Within DFT (r2SCAN), Ga<sub>12</sub>Zn<sub>6</sub>Pt (R-3) is found to have a mean Bader charge (Pt) of -1.05 e, a mean Bader charge (Zn) of 0.05 e and a mean Bader charge (Ga) of 0.06 e. Within r2SCAN+rVV10, C<sub>18</sub>H<sub>18</sub>N<sub>2</sub> (P-1) is found to have a mean Bader charge (N) of -1.28 e. Pt<sub>7</sub>Ni<sub>5</sub> (P-1) was studied in DFT (r2SCAN), where its mean Bader charge (Ni) equals 0.43 e and its mean Bader charge (Pt) equals -0.30 e. Within r2SCAN+rVV10, FrSb<sub>2</sub> (C2/m) is found to have a mean Bader charge (Fr) of 0.72 e and a mean Bader charge (Sb) of -0.36 e. Ga<sub>5</sub>Ir<sub>2</sub> (C2/c) was studied in DFT (r2SCAN), where its mean Bader charge (Ir) equals -1.36 e and its mean Bader charge (Ga) equals 0.54 e. Within DFT (r2SCAN), Bi<sub>2</sub>PtOsZr<sub>2</sub> (I-42d) is found to have a mean Bader charge (Zr) of 1.63 e, a mean Bader charge (Os) of -1.56 e, a mean Bader charge (Pt) of -1.61 e and a mean Bader charge (Bi) of -0.05 e. Zn<sub>4</sub>SrBa<sub>3</sub> (P4/mmm) was studied in DFT (r2SCAN), where its mean Bader charge (Ba) equals 1.04 e, its mean Bader charge (Sr) equals 1.24 e and its mean Bader charge (Zn) equals -1.09 e. ZnMnO<sub>5</sub>As (Pnma) was studied in r2SCAN+U, where its mean Bader charge (Zn) equals 1.38 e, its mean Bader charge (Mn) equals 1.88 e, its mean Bader charge (As) equals 2.86 e and its mean Bader charge (O) equals -1.22 e. Within DFT (r2SCAN), NaSbP2S6 (P21) is found to have a mean Bader charge (Na) of 0.89 e, a mean Bader charge (Sb) of 1.32 e, a mean Bader charge (P) of 1.39 e and a mean Bader charge (S) of -0.83 e. C12H24CdCl6N4O2 (P-1) was studied in r2SCAN+rVV10, where its mean Bader charge (N) equals -1.25 e, its mean Bader charge (H) equals 0.34 e, its mean Bader charge (Cd) equals 1.21 e, its mean Bader charge (C) equals 0.21 e, its mean Bader charge (O) equals -1.22 e and its mean Bader charge (Cl) equals -0.73 e. CuIr<sub>3</sub>Hf<sub>4</sub> (I4/mmm) was studied in DFT (r2SCAN), where its mean Bader charge (Hf) equals 1.70 e, its mean Bader charge (Ir) equals -2.08 e and its mean Bader charge (Cu) equals -0.58 e. Ba3PaPu2O9 (C2/m) was studied in r2SCAN+U, where its mean Bader charge (Ba) equals 1.58 e, its mean Bader charge (Pa) equals 2.89 e, its mean Bader charge (Pu) equals 2.23 e and its mean Bader charge (O) equals -1.34 e.